First-principles data

copper niobium oxide (CuNbO3) (P2_1/c), +0.8% biaxial strain in the (100) plane by GGA-PBEsol -> median energy of optical transitions 3.107 eV, energy difference ΔE with respect to the unstrained lattice 0.609 meV per atom, average in-plane normal stress (+ tensile, − compressive) 1.112 GPa
zircon-type ScVO4 (I41/amd) by r²SCAN -> median energy of optical transitions 6.850 eV
magnesium aluminum niobium oxide (Mg2AlNbO6) (Fm-3m) by DD-RSH-CAM -> median energy of optical transitions 10.36 eV
barium metaniobate (Pmma) by r²SCAN -> median energy of optical transitions 6.734 eV